Simulation summary

PET-OMat-S (machine-learned potential) gives VZnHgGa (Pmma) a cell volume V (8 atoms) of 131.0 Å³.

GFN1-xTB (tight binding) predicts that TaWMo2S5Se3 (Pm) has a cell volume V (Z = 1) of 213.3 Å³.

r2SCAN+rVV10 gives AuAlTe2 (I-42d) a cell volume V (16 atoms) of 473.3 Å³.

HISS gives BaAu2BP (I4mm) a cell volume V (Z = 2) of 229.2 Å³.